{"compound": "Ag2Te3", "space_group": "P21212", "method": "r2SCAN+rVV10", "lowest optical phonon frequency at Γ [1/cm]": 26, "frequency of the highest optical mode at the Γ point (LO–TO splitting included) [1/cm]": 163}
{"compound": "thorium nitride iodide (ThNI)", "space_group": "P4/nmm", "method": "r2SCAN+rVV10", "lowest optical phonon frequency at Γ [1/cm]": 63, "frequency of the highest optical mode at the Γ point (LO–TO splitting included) [1/cm]": 619, "mean wavenumber of the polar vibrational modes [1/cm]": 87}
{"compound": "WAs2Te2", "space_group": "P3m1", "method": "r2SCAN+rVV10", "lowest optical phonon frequency at Γ [1/cm]": 23, "frequency of the highest optical mode at the Γ point (LO–TO splitting included) [1/cm]": 315}
{"compound": "K2TlCl3", "space_group": "C2/m", "method": "r2SCAN+rVV10", "lowest optical phonon frequency at Γ [1/cm]": 29, "frequency of the highest optical mode at the Γ point (LO–TO splitting included) [1/cm]": 204, "dielectric factor 1/ε∞ − 1/ε0 in the Fröhlich coupling": 0.242}